Computed values

compound	symmetry	functional	band gap by r2SCAN with spin-orbit coupling [eV]	topological band gap by r2SCAN [eV]
Sn$_{2}$SeS	P4/mmm	r2SCAN with spin-orbit coupling	0.07	0.07
KHgBi	P3m1	r2SCAN with spin-orbit coupling	0.57	0.57
GaTaOs$_{2}$	Fm-3m	r2SCAN with spin-orbit coupling	0.00	0.00
Bi$_{2}$SeBr	R-3m	r2SCAN with spin-orbit coupling	0.00	0.00